Simulation summary

* MoIrB (No. 186): DFT (r2SCAN) unit cell volume 73.44 Å³, number of atoms in the cell 6